Calculated properties

compound, symmetry, system, functional, remark, result, experiment
LaSbS2F2, Pmn21, -, r²SCAN+rVV10, -, m_e* 0.60 m0, -
K2UMoO6, I4/mmm, -, HSE06, -, maximum absolute local magnetic moment on Mo (atomic-sphere integration) 1.00 Bohr magnetons, -
K3TlLa2O6, C2/m, -, r²SCAN shifted to the HSE06 gap, -, refractive index n (λ → ∞) 1.94; optical dielectric constant 3.78; real refractive index (589 nm) 2.01; long-wavelength birefringence 0.120; Δn at 589 nm 0.140; Abbe number (ν_d) 18, -
Ta3B4, Immm, "Cl substitutional on B (Cl_B) (9-fold site), on 1 of 20 sublattice sites", PBEsol, -, D(E) averaged from about 0.4 eV below to about 0.4 eV above E_F 0.287 states/eV per atom, -
Mg2TeSe, P3m1, -, HSE06, -, optical dielectric constant 4.68; index of refraction 2.16; birefringence 0.023; R (below E_g) 0.135; electronic polarizability 15.6 Å³ per formula unit, -
NpP2BrO8, P-1, -, r2SCAN, -, valence band edge splitting ΔE_v between spin channels 0.07 eV; energy of the other spin channel's band edge above the conduction band minimum 0.72 eV, -
Sr2V3O9, Cc, (20-1) surface, r2SCAN, may be polar, surface energy 0.73 J/m2, -
RbNaUCl6, P-31c, -, r²SCAN+U, -, magnitude of e²qQ/h at the Na site 0.214 MHz; frequency of the uppermost Na NQR line 0.107 MHz; electric field gradient V_zz at Cl 3.84 ×10²¹ V/m²; asymmetry parameter of the electric field gradient at Cl 0.44; magnitude of e²qQ/h at the Cl site 7.60 MHz; frequency of the uppermost Cl NQR line 3.92 MHz, -
Ba2NF, Fd-3m, -, r2SCAN, -, enthalpy of formation -1.96 eV per atom, -
MgP2, Pna21, temperature: 300, Boltzmann equation in the hybrid HSE06, -, "mean phonon thermal conductivity at 300 K from Boltzmann transport with the HSE06 hybrid functional 13.62 W/m-K; κ_L along the lowest-κ direction at 300 K (HSE06, BTE) 11.70 W/m-K; κ_ph anisotropy ratio (max/min, 300 K, HSE06-BTE) 1.37; phonon ⟨Γ/ω⟩ at 300 K (HSE06, BTE) 0.88 %", -
Ho3SnTe2, Immm, -, optB86b-vdW, -, volume per atom 28.6 Å3/atom, -
AgGa2S3Br, Cm, on the lattice of AgGa2S3I, PET-MAD-S 1.6 (machine-learned potential), -, K_0 31 GPa, -
spinel MnFe2O4, Fd-3m, -, r²SCAN+U, -, net magnetization 0.71 Bohr magnetons per atom, saturation moment per atom 0.714 μB (extrapolated to 0 K)
BaRh2Ga3, Cmcm, -, r2SCAN, -, electric field gradient V_zz at Ba -12.4 ×10²¹ V/m²; asymmetry parameter of the electric field gradient at Ba 0.81; magnitude of e²qQ/h at the Ba site 70.9 MHz; frequency of the uppermost Ba NQR line 39.2 MHz; electric field gradient V_zz at Rh -7.41 ×10²¹ V/m²; asymmetry parameter of the electric field gradient at Rh 0.35, -
Mg3RuI8, P63mc, -, DD-r²SCANH with spin-orbit coupling, -, computed energy gap 3.47 eV, -
PrCoAl4, Pmma, -, r²SCAN with spin–orbit coupling, "The undoped crystal's own electrons and holes change the coefficient by 10 μV/K or more up to 10²¹ per cm³ at 300 K, up to 10²¹ at 600 K and up to 10²¹ at 900 K, and the second set's often at heavier doping and lower temperature too. Those values, of which some even have their sign reversed, hang on the overlap, and on giving electrons and holes the same relaxation time. In the DFT code and without spin-orbit coupling, HSE06 gives these bands no gap", intrinsic electrical conductivity divided by the relaxation time at 300 K 75 ×10¹⁸ per Ω m s; intrinsic electrical conductivity divided by the relaxation time at 600 K 80 ×10¹⁸ per Ω m s; intrinsic electrical conductivity divided by the relaxation time at 900 K 86 ×10¹⁸ per Ω m s, -
"ZnGeAs2(101)/ZnGeP2(101) heterointerface, fit 2", -, -, r²SCAN+rVV10 with dielectric-dependent hybrid r²SCAN band edges, not checked against measurements, ΔE_v (ZnGeAs2 relative to ZnGeP2) 0.49 eV; ΔE_c (ZnGeAs2 relative to ZnGeP2) -0.41 eV, -
CaMg2P2, P-3m1, -, r2SCAN, -, vibrational frequency with the highest IR intensity 322 cm-1; highest infrared intensity among the vibrational modes 1569 km/mol; total infrared intensity 2781 km/mol; highest longitudinal-optic (LO) polar mode frequency 401 cm-1, -
inverse perovskite Sr3GeO, Pnma, -, r²SCAN+rVV10, -, "r2SCAN-BTE κ_l ∥ a at 300 K 1.96 W/m-K; lattice contribution to the thermal conductivity along b at 300 K (Boltzmann transport, r2SCAN meta-GGA) 1.95 W/m-K; lattice thermal conductivity along the c axis at 300 K (BTE, r2SCAN) 2.08 W/m-K; mean free path above which phonons carry half of the heat at 300 K (Boltzmann transport, r²SCAN) 6.6 nm; lattice contribution to the thermal conductivity at 300 K (directional average, single isotope per element, r2SCAN + BTE) 2.01 W/m-K; τ_4ph⁻¹/τ_tot⁻¹ for heat-carrying modes (r2SCAN-BTE, T = 300 K) 13.4 %", -
C5H7N2O3PZn, P21/c, -, r²SCAN+rVV10, -, 3d orbital population per Zn atom (occupied states) 9.9; DOS-weighted average of E − E_VBM over occupied Zn 3d states -4.88 eV; 2p orbital population per C atom (occupied states) 2.8; DOS-weighted average of E − E_VBM over occupied C 2p states -5.34 eV; 3p orbital population per P atom (occupied states) 1.5; DOS-weighted average of E − E_VBM over occupied P 3p states -6.08 eV, -
LiZnPO4, Pna21, electrons, HSE06 with spin–orbit coupling, -, thermopower at 600 K for a doping level of 1e+18 cm⁻³ -502 μV K⁻¹; thermopower at 600 K for a doping level of 1e+19 cm⁻³ -306 μV K⁻¹; thermopower at 600 K for a doping level of 1e+20 cm⁻³ -130 μV K⁻¹, -
C17H13NO2, P21, -, r²SCAN+rVV10, -, electron effective mass in a direction tilted 3 degrees from the a axis 1.8 m0; b-axis electron effective mass 2.6 m0; electron m* at 3° relative to the a–b plane normal 12 m0, -
FeCoSe, P-3m1, -, LDA (VWN), -, net magnetization 1.23 Bohr magnetons per atom, -
TlPt2S3, P-3m1, -, HSE06 with spin–orbit coupling, -, intrinsic electrical conductivity divided by the relaxation time at 900 K 0.0023 ×10¹⁸ per Ω m s, -